Computed values

| Formula | Symmetry | Case | Theory | Calculated band gap [eV] |
|---|---|---|---|---|
| layered LiCoO2 | R-3m | +3.6% uniaxial strain along [1-100] | PBEsol | 0.8 |
| Ba2Cr2Ti4O13 | C2/m | - | r2SCAN+U | 2.5 |
| CuAu-ordered Ga0.5Al0.5N | P-4m2, no. 115 | at 2.5 GPa | PBE0 | 5.0 |
| Na3Ag3As2 | R-3m | - | r²SCAN | 0.6 |